Ba4SSe3(11-20) surface (R-3m, rhombohedral), t_film = 11.5 Å
functional: SOGGA
valence band maximum below the vacuum level: 3.75 eV